{"formula": "K2CoI4", "sg": "P21/m, no. 11", "xc": "r2SCAN+U+rVV10 shifted to the HSE06 gap", "photon energy hν at the 1 per micron onset of direct absorption [eV]": 3.50, "calculated offset of the absorption onset above the band gap [eV]": 0.13, "photon energy hν at the 10 per micron onset of direct absorption [eV]": 3.76, "direct-transition absorption coefficient α(589 nm) [per μm]": 0.00, "η_max of an ideal 0.5 μm thick solar cell (direct transitions only) [%]": 1.3}
{"formula": "Ag2Al3", "sg": "P1, no. 1", "xc": "r²SCAN", "Ag 4d partial density of states at the Fermi level per eV per Ag atom": 0.067, "Al 3p partial density of states at the Fermi level per eV per Al atom": 0.27}
{"formula": "Mo3VSe7Te", "sg": "Cm, no. 8", "xc": "r2SCAN+D3(BJ)", "volume [Å3/atom]": 21}
{"formula": "crystalline V3Pt deposited on Al2O3, with 2 interfacial O atoms per nm²", "xc": "r²SCAN", "remark": "a learned potential made the glass", "vacuum WF of the gate electrode with the dielectric removed [eV]": 4.667, "work of separation W_sep without relaxation [J/m2]": 2.906}
{"formula": "PtV2S6", "sg": "C2/m", "xc": "r2SCAN+rVV10", "D(E_F) with spin-orbit interaction [per eV per atom]": 0.19, "cohesive energy per atom with spin-orbit coupling (SOC) [eV per atom]": 4.55}
{"formula": "ordered Hf0.5Zr0.5GeSb", "sg": "Imma, no. 74", "xc": "PET-OMAD-S (machine-learned potential)", "transverse acoustic velocity v_T in polycrystalline form [km/s]": 2.811, "θ_D from elastic constants [K]": 338.9}
{"formula": "LiTlCl2", "sg": "Cmcm, no. 63", "case": "(010) plane strained biaxially by +3%, remaining dimensions unchanged", "xc": "PBEsol", "lowest zone-centre optic mode frequency (negative when imaginary) [cm-1]": -32.78, "mean electronic dielectric constant ε_∞": 3.615, "long-wavelength refractive index n_∞ averaged over polarisation directions": 1.901}
{"formula": "MgMnTi2O6", "sg": "R3, no. 146", "xc": "r2SCAN+U", "remark": "without LO-TO splitting", "highest Γ-point phonon frequency [cm-1]": 699}